Computed values

cubic Y2O3 (space group Ia-3), F on O's site next to Hf on Y's site by DFT-r2SCAN -> transition level above valence band (+2/0) 3.90 eV, transition level above valence band (0/-1) 4.61 eV, transition level above valence band (-1/-2) 4.74 eV
B20 nickel monosilicide (space group No. 198), -2.4% uniaxial strain along [001] by DFT-PBEsol -> lowest optical phonon at the zone centre (negative if imaginary) 89.42 cm⁻¹
HfPS (space group Immm) by DFT-HSE06 -> calculated band gap 0.00 eV
BeNaAs (space group No. 194), mobile holes (h⁺) by HSE06 + SOC -> Seebeck coefficient at 300 K (doping 1e+18 per cm³) 450 μV/K, Seebeck coefficient at 300 K (doping 1e+19 per cm³) 258 μV/K, Seebeck coefficient at 300 K (doping 1e+20 per cm³) 109 μV/K, Seebeck coefficient at 300 K (doping 1e+21 per cm³) 45 μV/K
AgAtCl5 (space group No. 2) by r2SCAN+rVV10 -> energy above hull 40 meV/atom, density 3.55 g/cm³, formation energy with spin-orbit coupling -0.516 eV/atom
Cu3CrAs2 (space group No. 115) by DFT-PBEsol -> density of states within about 0.2 eV of the Fermi level 0.518 states/eV per atom, spin polarisation near the Fermi level 41.79 %, shear modulus (Hill average) 30.88 GPa, Young's modulus (Hill average) 85.51 GPa, elastic constant C11 184.1 GPa, elastic constant C12 72.02 GPa
Na2Ge2BiSbTe6 (space group No. 8) by DFT-PBEsol -> energy of mixing from NaGeBiTe3 and NaGeSbTe3 in the P3m1 structure 0.489 meV/atom
SnIr6Mg5 (space group No. 65) by DFT-r2SCAN -> unscreened plasma energy of free electrons 6.98 eV, least unscreened plasma energy over polarisations 6.90 eV, lowest plasmon 18.90 eV, plasmonic quality −ε1/ε2 at 633 nm 0.02, sunlight absorbed by an opaque piece 34 %, daylight through a 10 nm film 31 %
sinoite (disilicon dinitride oxide), As_{N} defect by DFT-HSE06 (remark: further charges may be stable) -> emission width at 300 K (electron capture at charge +1) 0.68 eV
Ag4SrBa (space group No. 71) by DFT-r2SCAN -> electrons per atom (filled shells, Ba 5p) 6.0, band centre from the Fermi level (filled shells, Ba 5p) -14.12 eV, electrons per atom (filled shells, Ag 4d) 9.9, band centre from the Fermi level (filled shells, Ag 4d) -4.93 eV
InGaZnO4(11-20)/CaMg2As2(0001) heterojunction by r2SCAN+rVV10 with HSE06 band edges -> valence offset (film less substrate) -2.35 eV, conduction offset (film less substrate) -1.20 eV
AlInAs2 (space group No. 160) by r2SCAN+rVV10 (remark: without LO-TO splitting) -> highest zone-center phonon frequency 357 cm⁻¹
AlWN2 (space group No. 156) by RPA@r2SCAN (remark: doubtful: it includes the strain energy of another functional's geometry) -> formation energy -0.62 eV per atom
Mg3Ag2In3 (space group R32) by DFT-r2SCAN -> width of hyperbolic range 0.00 eV, mean interband ε2 from 800 to 2500 nm 69
KAlSi3O8 (space group P-1) by DFT-r2SCAN -> highest polar longitudinal frequency 1206 cm-1
ScCoB4 (space group Pbam), neutral B vacancy, site 4h at 0.11 0.55 0.5, B-rich by DFT-r2SCAN -> unrelaxed formation energy 1.82 eV, change of net moment 0.0 μB
MgPSe2S (space group No. 12), at 300 K by r2SCAN+rVV10 -> frequency below which heat is carried (50%) 42 cm-1, frequency below which heat is carried (90%) 77 cm-1
Sc2GeO5 (space group No. 15) by DFT-r2SCAN -> electronic permittivity 3.67, ionic permittivity 7.60, refractive index 1.92, birefringence 0.020, reflectance below the gap 0.099, electronic polarisability 11.4 Å³ per formula unit
SbSeF (space group No. 156) by r2SCAN+rVV10 shifted to the HSE06 gap -> calculated onset above band gap 0.09 eV, onset of direct absorption at 10 per μm 2.70 eV, direct absorption at 589 nm 2.6 per μm, efficiency of an ideal solar cell 0.5 μm thick by direct absorption 27.8 %
AgSCl5 (space group Imma) by r2SCAN+rVV10 -> energy above hull 89 meV/atom, cohesive energy 2.19 eV/atom, density 2.75 g/cm³
Al2PdBa (space group No. 63) by DFT-r2SCAN -> wavelength (dip in reflectance) 410 nm, reflectance (dip in reflectance) 34 %
NiPtAl4 (space group No. 10) by DFT-HSE06 -> calculated band gap 0.00 eV
Mn2FeGe (space group F-43m) by DFT-r2SCAN (remark: elastically unstable) -> elastic constant (C11) 97.2 GPa, elastic constant (C12) 108 GPa, elastic constant (C44) 112 GPa
Pb3ZnLa5 (space group No. 193) by DFT-r2SCAN -> nearest neighbours (La–Zn) 3.17 Å, nearest neighbours (La–Pb) 3.30 Å, nearest neighbours (La–La) 3.48 Å
Cs3Eu2I2Br5 (space group I4/mmm) by DFT-HSE06 -> calculated band gap 3.17 eV
La2MnN3 (space group P1) by DFT-r2SCAN -> electrons per atom (filled shells, N 2p) 4.0, band centre from the Fermi level (filled shells, N 2p) -3.29 eV
Bi2MnY6 (space group No. 189) by r2SCAN + SOC -> magnetic anisotropy constant 0.16 MJ/m³, magnetic anisotropy energy 0.26 meV per magnetic atom, spin magnetisation 0.06 T
SnCaSr2Se4 (space group No. 10) by r2SCAN+rVV10 -> highest phonon frequency 227 cm-1, highest longitudinal phonon frequency at gamma 227 cm-1, mean phonon frequency 119 cm-1, Debye temperature of the mean phonon frequency 228 K, widest phonon gap 0 cm-1, zero point energy 22.1 meV/atom
Ca3Ag2Br8 (space group C2/m) by r2SCAN + SOC -> valence spin splitting 0.00 meV, valence spin splitting coefficient α 0.00 eV Å, conduction spin splitting 0.00 meV, conduction spin splitting coefficient α 0.00 eV Å
Cr2MoV3 (space group No. 123) by DFT-r2SCAN -> permittivity at 633 nm (ε1) 6.4, permittivity at 633 nm (ε2) 31
BaSF (space group No. 12) by DFT-r2SCAN -> strongest infrared line 266 cm-1, strongest infrared line's intensity 153 km/mol, total infrared intensity 675 km/mol, highest polar longitudinal frequency 337 cm-1
AgNCO (space group No. 11), Ca_{Ag} defect, 1 in 8 by rVV10 -> lattice constant a 3.360 Å, lattice constant b 6.373 Å, lattice constant c 5.877 Å, mean distance from the doped site to its 2 nearest neighbours 2.338 Å, change in volume per atom 1.869 %